Calculated properties

- InAl2P3 (space group I-4m2): r²SCAN wavenumber of the lowest-lying optical phonon at the Brillouin zone centre (negative if imaginary) 90.85 cm-1, α_V/3 (300 K) 3.832 10⁻⁶/K, macroscopic Grüneisen parameter at 300 K 0.599, Cp (300 K) 127.50 J/(mol K), S_298.15 143.58 J/(mol K)
- B2CS (space group I-42d): PET-OMAD-S (machine-learned potential) wavenumber of the lowest-lying optical phonon at the Brillouin zone centre (negative if imaginary) 414.6 cm-1, α_V/3 (300 K) 2.961 10⁻⁶/K, CTE perpendicular to c at 300 K 4.526 10⁻⁶/K, linear thermal expansion coefficient parallel to the c axis at 300 K -0.170 10⁻⁶/K, macroscopic Grüneisen parameter at 300 K 0.794, Cp (300 K) 50.36 J/(mol K)
- YSc4InN6 (space group P-3m1): PET-OMAD-S (machine-learned potential) wavenumber of the lowest-lying optical phonon at the Brillouin zone centre (negative if imaginary) 84.35 cm-1, α_V/3 (300 K) 9.570 10⁻⁶/K, macroscopic Grüneisen parameter at 300 K 1.981, Cp (300 K) 241.4 J/(mol K), S_298.15 227.3 J/(mol K)
- BaSrAuSb (space group F-43m): PET-OMAD-S (machine-learned potential) wavenumber of the lowest-lying optical phonon at the Brillouin zone centre (negative if imaginary) 38.34 cm-1, α_V/3 (300 K) 23.30 10⁻⁶/K, macroscopic Grüneisen parameter at 300 K 2.050, Cp (300 K) 102.76 J/(mol K), S_298.15 217.52 J/(mol K)
- Hf2ZrTiO8 (space group Imm2): GGA-PBEsol wavenumber of the lowest-lying optical phonon at the Brillouin zone centre (negative if imaginary) 50.45 cm-1, α_V/3 (300 K) 4.713 10⁻⁶/K, macroscopic Grüneisen parameter at 300 K 1.153, Cp (300 K) 231.8 J/(mol K), S_298.15 234.8 J/(mol K)
- ZrSn2SiO8 (space group Cmm2): r²SCAN wavenumber of the lowest-lying optical phonon at the Brillouin zone centre (negative if imaginary) 109.6 cm-1, α_V/3 (300 K) 3.476 10⁻⁶/K, macroscopic Grüneisen parameter at 300 K 0.890, Cp (300 K) 214.4 J/(mol K), S_298.15 186.6 J/(mol K)
- NiCu3 (space group Pmmm): GGA-PBEsol wavenumber of the lowest-lying optical phonon at the Brillouin zone centre (negative if imaginary) 136.3 cm-1, α_V/3 (300 K) 12.78 10⁻⁶/K, macroscopic Grüneisen parameter at 300 K 1.962, Cp (300 K) 96.52 J/(mol K), S_298.15 119.60 J/(mol K)
- TiAg2 (space group P6/mmm): r²SCAN wavenumber of the lowest-lying optical phonon at the Brillouin zone centre (negative if imaginary) 25.27 cm-1, α_V/3 (300 K) 12.35 10⁻⁶/K, CTE perpendicular to c at 300 K 13.34 10⁻⁶/K, linear thermal expansion coefficient parallel to the c axis at 300 K 10.37 10⁻⁶/K, macroscopic Grüneisen parameter at 300 K 1.884, Cp (300 K) 74.88 J/(mol K)
- WV2 (space group Fd-3m): GGA-PBEsol wavenumber of the lowest-lying optical phonon at the Brillouin zone centre (negative if imaginary) 150.3 cm-1, α_V/3 (300 K) 5.378 10⁻⁶/K, macroscopic Grüneisen parameter at 300 K 1.477, Cp (300 K) 69.39 J/(mol K), S_298.15 83.79 J/(mol K)
- InGa2As3 (space group Imm2): GGA-PBEsol wavenumber of the lowest-lying optical phonon at the Brillouin zone centre (negative if imaginary) 58.07 cm-1, α_V/3 (300 K) 5.967 10⁻⁶/K, macroscopic Grüneisen parameter at 300 K 0.719, Cp (300 K) 141.30 J/(mol K), S_298.15 211.38 J/(mol K)
- ordered Sn0.125Ge0.125Si0.75 (space group P-42m): r²SCAN wavenumber of the lowest-lying optical phonon at the Brillouin zone centre (negative if imaginary) 92.61 cm-1, α_V/3 (300 K) 3.373 10⁻⁶/K, macroscopic Grüneisen parameter at 300 K 0.540, Cp (300 K) 20.93 J/(mol K), S_298.15 23.23 J/(mol K)
- ordered AlP0.25As0.5Sb0.25 (space group P-42m): PET-OMAD-S (machine-learned potential) wavenumber of the lowest-lying optical phonon at the Brillouin zone centre (negative if imaginary) 77.35 cm-1, α_V/3 (300 K) 3.159 10⁻⁶/K, macroscopic Grüneisen parameter at 300 K 0.404, Cp (300 K) 44.10 J/(mol K), S_298.15 56.20 J/(mol K)
- LuAP (LuAlO3) (space group P21/m): r²SCAN wavenumber of the lowest-lying optical phonon at the Brillouin zone centre (negative if imaginary) 86.90 cm-1, α_V/3 (300 K) 3.817 10⁻⁶/K, macroscopic Grüneisen parameter at 300 K 0.774, Cp (300 K) 89.95 J/(mol K), S_298.15 85.80 J/(mol K)
- RuAl7 (space group P4/mmm): PET-OMAD-S (machine-learned potential) wavenumber of the lowest-lying optical phonon at the Brillouin zone centre (negative if imaginary) 89.65 cm-1, α_V/3 (300 K) 16.38 10⁻⁶/K, macroscopic Grüneisen parameter at 300 K 2.040, Cp (300 K) 185.76 J/(mol K), S_298.15 217.44 J/(mol K)
- HfAuGa (space group F-43m): PET-OMAD-S (machine-learned potential) wavenumber of the lowest-lying optical phonon at the Brillouin zone centre (negative if imaginary) 159.3 cm-1, α_V/3 (300 K) 6.705 10⁻⁶/K, macroscopic Grüneisen parameter at 300 K 1.342, Cp (300 K) 72.54 J/(mol K), S_298.15 113.19 J/(mol K)
- NbW3 (space group P4/mmm): PET-OMAD-S (machine-learned potential) wavenumber of the lowest-lying optical phonon at the Brillouin zone centre (negative if imaginary) 144.2 cm-1, α_V/3 (300 K) 5.103 10⁻⁶/K, macroscopic Grüneisen parameter at 300 K 1.619, Cp (300 K) 95.20 J/(mol K), S_298.15 130.92 J/(mol K)
- hexagonal close-packed iridium (Ir): GGA-PBEsol wavenumber of the lowest-lying optical phonon at the Brillouin zone centre (negative if imaginary) 127.4 cm-1, α_V/3 (300 K) 6.356 10⁻⁶/K, CTE perpendicular to c at 300 K 6.241 10⁻⁶/K, linear thermal expansion coefficient parallel to the c axis at 300 K 6.587 10⁻⁶/K, macroscopic Grüneisen parameter at 300 K 2.538, Cp (300 K) 25.14 J/(mol K) [lab value: Ir (Fm-3m): linear thermal expansion coefficient 6.6 10⁻⁶/K (polycrystal, 291 to 373 K), linear thermal expansion coefficient 6.8 10⁻⁶/K (293 K), Grüneisen parameter 1.97; Ir (fcc, Fm-3m): linear thermal expansion coefficient 6.6 10⁻⁶/K (293 K), heat capacity 25.2 J/(mol K) (298 K)]
- Mg2AuAg (space group Fm-3m): GGA-PBEsol wavenumber of the lowest-lying optical phonon at the Brillouin zone centre (negative if imaginary) 78.85 cm-1, α_V/3 (300 K) 19.44 10⁻⁶/K, macroscopic Grüneisen parameter at 300 K 2.166, Cp (300 K) 98.68 J/(mol K), S_298.15 155.48 J/(mol K)
- CuHg2AlS4 (space group I-4): GGA-PBEsol wavenumber of the lowest-lying optical phonon at the Brillouin zone centre (negative if imaginary) 36.66 cm-1, α_V/3 (300 K) 5.311 10⁻⁶/K, macroscopic Grüneisen parameter at 300 K 0.664, Cp (300 K) 181.36 J/(mol K), S_298.15 278.16 J/(mol K)
- Na3As (space group P63/mmc): GGA-PBEsol wavenumber of the lowest-lying optical phonon at the Brillouin zone centre (negative if imaginary) 65.41 cm-1, α_V/3 (300 K) 28.78 10⁻⁶/K, CTE perpendicular to c at 300 K 34.27 10⁻⁶/K, linear thermal expansion coefficient parallel to the c axis at 300 K 17.80 10⁻⁶/K, macroscopic Grüneisen parameter at 300 K 1.286, Cp (300 K) 99.16 J/(mol K) [lab value: heat capacity 97.769 J/(mol K) (single crystal, 298.15 K)]
- baddeleyite-type NbNO: GGA-PBEsol wavenumber of the lowest-lying optical phonon at the Brillouin zone centre (negative if imaginary) 155.9 cm-1, α_V/3 (300 K) 4.713 10⁻⁶/K, macroscopic Grüneisen parameter at 300 K 1.345, Cp (300 K) 53.43 J/(mol K), S_298.15 43.95 J/(mol K)
- CaMgSe2 (space group R-3m): PET-OMAD-S (machine-learned potential) wavenumber of the lowest-lying optical phonon at the Brillouin zone centre (negative if imaginary) 115.8 cm-1, α_V/3 (300 K) 19.18 10⁻⁶/K, CTE perpendicular to c at 300 K 19.82 10⁻⁶/K, linear thermal expansion coefficient parallel to the c axis at 300 K 17.89 10⁻⁶/K, macroscopic Grüneisen parameter at 300 K 1.761, Cp (300 K) 97.64 J/(mol K)
- Ga2AsSb (space group R-3m): GGA-PBEsol wavenumber of the lowest-lying optical phonon at the Brillouin zone centre (negative if imaginary) 77.16 cm-1, α_V/3 (300 K) 20.03 10⁻⁶/K, macroscopic Grüneisen parameter at 300 K 2.193, Cp (300 K) 102.52 J/(mol K), S_298.15 177.88 J/(mol K)
- GaAl5N3P3 (space group P3m1): GGA-PBEsol wavenumber of the lowest-lying optical phonon at the Brillouin zone centre (negative if imaginary) 57.69 cm-1, α_V/3 (300 K) 2.758 10⁻⁶/K, macroscopic Grüneisen parameter at 300 K 0.450, Cp (300 K) 231.4 J/(mol K), S_298.15 237.4 J/(mol K)
- W3Ta (space group P4/mmm): GGA-PBEsol wavenumber of the lowest-lying optical phonon at the Brillouin zone centre (negative if imaginary) 146.8 cm-1, α_V/3 (300 K) 4.512 10⁻⁶/K, macroscopic Grüneisen parameter at 300 K 1.625, Cp (300 K) 96.52 J/(mol K), S_298.15 132.32 J/(mol K)
- HfGeSi2O8 (space group Immm): GGA-PBEsol wavenumber of the lowest-lying optical phonon at the Brillouin zone centre (negative if imaginary) 39.35 cm-1, mean electronic dielectric constant ε_∞ 4.216, α_V/3 (300 K) 4.409 10⁻⁶/K, macroscopic Grüneisen parameter at 300 K 1.117, Cp (300 K) 203.3 J/(mol K), S_298.15 167.9 J/(mol K)
- TiIrSi (space group Pnma): r²SCAN wavenumber of the lowest-lying optical phonon at the Brillouin zone centre (negative if imaginary) 87.03 cm-1, α_V/3 (300 K) 7.120 10⁻⁶/K, macroscopic Grüneisen parameter at 300 K 1.869, Cp (300 K) 68.19 J/(mol K), S_298.15 81.42 J/(mol K)
- La2CaSnO6 (space group R-3): GGA-PBEsol wavenumber of the lowest-lying optical phonon at the Brillouin zone centre (negative if imaginary) 97.82 cm-1, α_V/3 (300 K) -0.099 10⁻⁶/K, macroscopic Grüneisen parameter at 300 K -0.012, Cp (300 K) 206.1 J/(mol K), S_298.15 239.9 J/(mol K)
- ordered CdSe0.5Te0.5 (space group I-42d): GGA-PBEsol wavenumber of the lowest-lying optical phonon at the Brillouin zone centre (negative if imaginary) 37.11 cm-1, α_V/3 (300 K) 4.222 10⁻⁶/K, macroscopic Grüneisen parameter at 300 K 0.455, Cp (300 K) 48.52 J/(mol K), S_298.15 91.04 J/(mol K)
- Ag2InBSe4 (space group I-4): GGA-PBEsol wavenumber of the lowest-lying optical phonon at the Brillouin zone centre (negative if imaginary) 18.07 cm-1, α_V/3 (300 K) 5.241 10⁻⁶/K, macroscopic Grüneisen parameter at 300 K 0.625, Cp (300 K) 183.12 J/(mol K), S_298.15 304.48 J/(mol K)
- Ga3NPAs (space group Imm2): PET-OMAD-S (machine-learned potential) wavenumber of the lowest-lying optical phonon at the Brillouin zone centre (negative if imaginary) 75.77 cm-1, α_V/3 (300 K) 6.170 10⁻⁶/K, macroscopic Grüneisen parameter at 300 K 0.851, Cp (300 K) 130.98 J/(mol K), S_298.15 162.36 J/(mol K)
- CaGa2As2 (space group R-3m): PET-OMAD-S (machine-learned potential) wavenumber of the lowest-lying optical phonon at the Brillouin zone centre (negative if imaginary) 71.97 cm-1, α_V/3 (300 K) 10.70 10⁻⁶/K, CTE perpendicular to c at 300 K 10.30 10⁻⁶/K, linear thermal expansion coefficient parallel to the c axis at 300 K 11.49 10⁻⁶/K, macroscopic Grüneisen parameter at 300 K 1.054, Cp (300 K) 119.60 J/(mol K)